{"formula": "monoclinic HgMn2SnCl8", "sg": "P2/m", "case": "119Sn Mössbauer spectroscopy", "xc": "r²SCAN+rVV10", "isomer shift against CaSnO3 or SnO2 (Sn) [mm/s]": 4.39, "quadrupole splitting (Sn) [mm/s]": -0.19, "field gradient Vzz (Sn) [×10²¹ V/m²]": 2.05, "field gradient's asymmetry (Sn)": 0.80}
{"formula": "rhombohedral Hg2SnBr2", "sg": "R-3m", "case": "119Sn Mössbauer spectroscopy", "xc": "r²SCAN+rVV10", "isomer shift against CaSnO3 or SnO2 (Sn) [mm/s]": 4.23, "quadrupole splitting (Sn) [mm/s]": -0.13, "field gradient Vzz (Sn) [×10²¹ V/m²]": 1.59, "field gradient's asymmetry (Sn)": 0.00}
{"formula": "InAlSn", "sg": "F-43m", "case": "119Sn Mössbauer spectrum", "xc": "r²SCAN", "isomer shift against CaSnO3 or SnO2 (Sn) [mm/s]": 2.51, "quadrupole splitting (Sn) [mm/s]": 0.00}
{"formula": "hexagonal ScCo2Sn", "sg": "P6_3/mmc", "case": "119Sn Mössbauer spectroscopy", "xc": "r²SCAN", "isomer shift against CaSnO3 or SnO2 (Sn) [mm/s]": 1.32, "quadrupole splitting (Sn) [mm/s]": 0.54, "field gradient Vzz (Sn) [×10²¹ V/m²]": -6.28, "field gradient's asymmetry (Sn)": 0.53}
{"formula": "monoclinic Mg2Au4Sn", "sg": "C2/m", "case": "119Sn Mössbauer spectroscopy", "xc": "r²SCAN", "isomer shift against CaSnO3 or SnO2 (Sn) [mm/s]": 2.09, "quadrupole splitting (Sn) [mm/s]": -0.38, "field gradient Vzz (Sn) [×10²¹ V/m²]": 4.20, "field gradient's asymmetry (Sn)": 0.81}
{"formula": "tetragonal Sc2AgSn", "sg": "P4/mmm", "case": "119Sn Mössbauer spectroscopy", "xc": "r²SCAN", "isomer shift against CaSnO3 or SnO2 (Sn) [mm/s]": 1.80, "quadrupole splitting (Sn) [mm/s]": 0.85, "field gradient Vzz (Sn) [×10²¹ V/m²]": -10.3, "field gradient's asymmetry (Sn)": 0.00}
{"formula": "hexagonal CaNi2Sn", "sg": "P6_3/mmc", "case": "119Sn Mössbauer spectroscopy", "xc": "r²SCAN", "isomer shift against CaSnO3 or SnO2 (Sn) [mm/s]": 1.54, "quadrupole splitting (Sn) [mm/s]": -1.93, "field gradient Vzz (Sn) [×10²¹ V/m²]": 23.3, "field gradient's asymmetry (Sn)": 0.00}
{"formula": "tetragonal MgRhSn4", "sg": "I4/mcm", "case": "119Sn Mössbauer spectroscopy", "xc": "r²SCAN", "isomer shift against CaSnO3 or SnO2 (Sn) [mm/s]": 2.35, "quadrupole splitting (Sn) [mm/s]": 0.52, "field gradient Vzz (Sn) [×10²¹ V/m²]": -5.88, "field gradient's asymmetry (Sn)": 0.62}
{"formula": "SnP4", "sg": "P21/c", "case": "119Sn Mössbauer spectrum", "xc": "r²SCAN", "isomer shift against CaSnO3 or SnO2 (Sn) [mm/s]": 3.46, "quadrupole splitting (Sn) [mm/s]": -0.80, "field gradient Vzz (Sn) [×10²¹ V/m²]": 9.10, "field gradient's asymmetry (Sn)": 0.58}
{"formula": "hexagonal Gd3AgSnS7", "sg": "P6_3", "case": "119Sn Mössbauer spectroscopy", "xc": "r²SCAN", "isomer shift against CaSnO3 or SnO2 (Sn) [mm/s]": 1.37, "quadrupole splitting (Sn) [mm/s]": 0.29, "field gradient Vzz (Sn) [×10²¹ V/m²]": -3.50, "field gradient's asymmetry (Sn)": 0.00}
{"formula": "orthorhombic MgFeSn2", "sg": "Cmcm", "case": "119Sn Mössbauer spectroscopy", "xc": "r²SCAN", "isomer shift against CaSnO3 or SnO2 (Sn) [mm/s]": 2.01, "quadrupole splitting (Sn) [mm/s]": -1.14, "field gradient Vzz (Sn) [×10²¹ V/m²]": 13.1, "field gradient's asymmetry (Sn)": 0.54}
{"formula": "orthorhombic K2SnBr4", "sg": "P2_12_12", "case": "119Sn Mössbauer spectroscopy", "xc": "r²SCAN+rVV10", "isomer shift against CaSnO3 or SnO2 (Sn) [mm/s]": 4.24, "quadrupole splitting (Sn) [mm/s]": 0.47, "field gradient Vzz (Sn) [×10²¹ V/m²]": -5.39, "field gradient's asymmetry (Sn)": 0.61}
{"formula": "hexagonal YV6Sn2Ge4", "sg": "P6/mmm", "case": "119Sn Mössbauer spectroscopy", "xc": "r²SCAN", "isomer shift against CaSnO3 or SnO2 (Sn) [mm/s]": 1.90, "quadrupole splitting (Sn) [mm/s]": 2.02, "field gradient Vzz (Sn) [×10²¹ V/m²]": -24.4, "field gradient's asymmetry (Sn)": 0.00}
{"formula": "orthorhombic Sc4InSnN", "sg": "Cmcm", "case": "119Sn Mössbauer spectroscopy", "xc": "r²SCAN", "isomer shift against CaSnO3 or SnO2 (Sn) [mm/s]": 1.77, "quadrupole splitting (Sn) [mm/s]": 0.33, "field gradient Vzz (Sn) [×10²¹ V/m²]": -4.00, "field gradient's asymmetry (Sn)": 0.02}
{"formula": "tetragonal Mo2MnSnN", "sg": "P4/mmm", "case": "119Sn Mössbauer spectroscopy", "xc": "r²SCAN", "isomer shift against CaSnO3 or SnO2 (Sn) [mm/s]": 1.36, "quadrupole splitting (Sn) [mm/s]": 0.45, "field gradient Vzz (Sn) [×10²¹ V/m²]": -5.48, "field gradient's asymmetry (Sn)": 0.00}